Computed values

According to DFT-PBEsol, LaPt3Rh2 (Cmmm) has a cell volume V (12 atoms) of 212.7 Å³ and a volume per atom of 17.72 Å³.

At the DFT-r2SCAN level, Bi4SiTe5 (I4/m) shows a cell volume V of 640.8 Å³ and a number of atoms in the cell of 20.

At the DFT-HSE06 level, Ac4F10Hf4Ni5Sb2Sn3 (P3m1) shows a cell volume V of 489.4 Å³, a number of formula units Z of 1 and a volume per atom of 17.48 Å³.

According to SevenNet-l3i5+D3(BJ) (machine-learned potential), KLaZr2O6 (Amm2) has a cell volume V of 289.5 Å³ and a number of formula units Z of 2.

According to DFT-PBEsol, Cd3SeSn2Te4 (R3m) (remark: doubtful: it relaxed to a cell whose proportions differ from the given one's by over 8%) has a cell volume V (hexagonal axes) of 827.0 Å³ and a number of formula units Z of 3.

At the DFT-r2SCAN level, ThSc2Fe9 (R-3m) shows a cell volume V (hexagonal axes) of 534.2 Å³ and a number of formula units Z of 3.

At the DFT-r2SCAN level, Fe4GeSi3 (Im-3m) shows a cell volume V of 168.5 Å³ and a number of atoms in the cell of 16.

According to DFT-r2SCAN, O4RaW (I41/a) has a cell volume V of 431.5 Å³, a number of formula units Z of 4 and a volume per atom of 17.98 Å³.

According to DFT-r2SCAN, PtPd3 (Pmm2) has a cell volume V of 60.24 Å³ and a number of formula units Z of 1.

According to DFT-HSE06, V5AuC2 (Immm) has a cell volume V (Z = 2) of 184.2 Å³.

According to optB86b-vdW, YNi2B2C (I4/mmm) has a cell volume V of 129.1 Å³ and a number of atoms in the cell of 12.

At the PET-MAD-S 1.6 (machine-learned potential) level, Ga2MgPt2Sc (P-3m1) shows a cell volume V (Z = 1) of 99.49 Å³ and a volume per atom of 16.58 Å³.

At the DFT-PBEsol level, SrCaRu2O6 (I-42m) shows a cell volume V of 231.0 Å³ and a number of atoms in the cell of 20.

According to DFT-HSE06, Al7AuCa2 (P4mm) has a cell volume V of 205.5 Å³ and a number of formula units Z of 1.

According to DFT-r2SCAN, Cu7GaSi2 (I4/mmm) has a cell volume V (Z = 2) of 262.5 Å³.

At the DFT-r2SCAN level, Au4FLi5O8 (C2/m) shows a cell volume V (Z = 2) of 398.9 Å³ and a volume per atom of 11.08 Å³.

According to PET-OMat-S (machine-learned potential), ZrIr2 (Fd-3m) has a cell volume V of 409.1 Å³ and a number of formula units Z of 8.

At the DFT-r2SCAN level, CrNaO4Sn (Pmc21) shows a cell volume V (28 atoms) of 307.4 Å³ and a volume per atom of 10.98 Å³.

According to r2SCAN+rVV10, K2PtSe2 (Immm) has a cell volume V of 263.9 Å³ and a number of formula units Z of 2.

At the DFT-r2SCAN level, MgS3Sn (C2/c) shows a cell volume V of 917.0 Å³ and a number of formula units Z of 8.

At the DFT-PBEsol level, CuGaMg2Se4 (C2) shows a cell volume V (16 atoms) of 379.2 Å³ and a volume per atom of 23.70 Å³.

At the DFT-PBEsol level, Al2CuFe2Ga (I4/mmm) shows a cell volume V of 289.7 Å³ and a number of atoms in the cell of 24.

At the SevenNet-l3i5 (machine-learned potential) level, Ba4Hf3Se10 (I4/mmm) shows a cell volume V (Z = 2) of 1020 Å³.

At the PET-MAD-S 1.6 (machine-learned potential) level, AlIn2N5Y2 (R-3m) shows a cell volume V (hexagonal axes) of 374.2 Å³ and a number of atoms in the cell of 30.

According to DFT-r2SCAN, Be3Co (P63/mmc) has a cell volume V of 65.36 Å³ and a number of atoms in the cell of 8.

According to DFT-r2SCAN, La2Pd2Sn (P4/mbm) has a cell volume V of 248.0 Å³ and a number of atoms in the cell of 10.

According to mBEEF, CaCu (Pm-3m) has a cell volume V of 46.35 Å³ and a number of atoms in the cell of 2.

At the SCAN+rVV10 level, O9Si4Sn (C2) shows a cell volume V of 308.7 Å³, a number of atoms in the cell of 28 and a volume per atom of 11.02 Å³.

At the DFT-r2SCAN level, N3Sc4Tl (P63/mmc) shows a cell volume V of 227.8 Å³ and a number of atoms in the cell of 16.

At the SevenNet-0 (machine-learned potential) level, TiZn7 (Fm-3m) shows a cell volume V (Z = 4) of 493.6 Å³.

At the MACE-MPA-0 (machine-learned potential) level, GaIn3S4 (I-42m) shows a cell volume V of 417.1 Å³, a number of formula units Z of 2 and a volume per atom of 26.07 Å³.

At the GFN1-xTB (tight binding) level, ε-cobalt monosilicide shows a cell volume V (Z = 4) of 91.88 Å³ and a volume per atom of 11.48 Å³.